Simulation summary

| Crystal | Symmetry | Functional | Remark | Result |
|---|---|---|---|---|
| monoclinic intermetallic La2Pd6Ga | C2/m | r2SCAN meta-GGA | - | volume of the conventional unit cell 343.2 Å³; number of atoms in the cell 18 |
| W2Mo5N7 | P-6m2 | SevenNet-0 (machine-learned potential) | - | volume of the conventional unit cell (14 atoms) 144.2 Å³; volume per atom 10.30 Å³ |
| tetragonal Ag2MgSiTe4 | I-4 | r2SCAN meta-GGA | - | volume of the conventional unit cell 500.0 Å³; number of atoms in the cell 16 |
| rhombohedral yttrium niobium sulfide Y6NbS12 | R-3 | MACE-MPA-0 (machine-learned potential) | - | unit-cell volume (hexagonal axes) 1342 Å³; number of atoms in the cell 57 |
| hexagonal barium tantalum selenide BaTaSe3 | P63/mmc | r2SCAN meta-GGA | - | unit-cell volume 266.7 Å³; number of formula units Z 2 |
| spiroffite (Mn2Te3O8) | - | r2SCANh | - | cell volume (52 atoms) 815.4 Å³ |
| tetragonal intermetallic ScLaYAg | P4mm | PET-OMat-S (machine-learned potential) | - | cell volume 109.4 Å³; number of atoms in the cell 4 |
| GaTi3O6 | C2/m | r2SCAN+U | - | cell volume V (160 atoms) 1978 Å³ |
| monoclinic magnesium selenide MgSe2 | C2/m | HSE06 hybrid DFT | doubtful: it relaxed to a cell whose proportions differ from the given one's by over 8% | cell volume (6 atoms) 148.0 Å³ |
| monoclinic K2S2O5 | P21/m | SevenNet-l3i5 (machine-learned potential) | - | unit cell volume 336.4 Å³; number of formula units Z 2; volume per atom 18.69 Å³ |
| trigonal Sn3SeTe2 | P-3m1 | DFT (PBEsol) | - | cell volume 175.4 Å³; number of formula units Z 1 |
| Ag2Au3Bi | R32 | DFT-LDA | doubtful: it relaxed to a cell whose proportions differ from the given one's by over 8% | conventional cell volume (hexagonal axes) 325.6 Å³; number of atoms in the cell 18; volume per atom 18.09 Å³ |
| trigonal Pb2TeI2 | P-3m1 | vdW-DF3-opt2 | - | cell volume V (Z = 1) 195.6 Å³ |
| cubic iridium antimonide IrSb3 | Im-3 | r2SCAN meta-GGA | - | unit cell volume 811.4 Å³; number of atoms in the cell 32 |
| tetragonal intermetallic MgPr2Ni2 | P4/mbm | DFT (PBE) | - | unit-cell volume 221.6 Å³; number of formula units Z 2 |
| hexagonal Cs3Ni(CN)3 | P-62m | r2SCAN meta-GGA | - | cell volume V 261.2 Å³; number of formula units Z 1 |
| trigonal cesium barium manganese bromide Cs2BaMnBr6 | P-3m1 | r2SCAN meta-GGA | - | cell volume 418.0 Å³; number of formula units Z 1; volume per atom 41.80 Å³ |
| monoclinic tungsten molybdenum nitride W2MoN5 | Cm | r2SCAN meta-GGA | - | cell volume (96 atoms) 1008 Å³ |
| monoclinic lutetium scandium oxide Lu2Sc3O7 | C2/m | r2SCAN meta-GGA | - | unit cell volume (24 atoms) 276.5 Å³ |
| rhombohedral intermetallic Ag2Pd3Sn2 | R3m | WC | - | unit-cell volume (hexagonal axes, 21 atoms) 380.6 Å³; volume per atom 18.13 Å³ |
| hexagonal intermetallic PtAl | P63/mmc | DFT-LDA | - | unit cell volume (4 atoms) 64.73 Å³ |
| trigonal Ge2NbAsTe5 | P3m1 | rev-vdW-DF2 | - | conventional cell volume 241.7 Å³; number of formula units Z 1 |
| CaPdZnGa | R3m | DFT (PBEsol) | - | cell volume V (hexagonal axes) 242.6 Å³; number of atoms in the cell 12 |
| trigonal Ga2CO | P3m1 | DFT (PBE) | - | volume of the conventional unit cell 51.69 Å³; number of formula units Z 1 |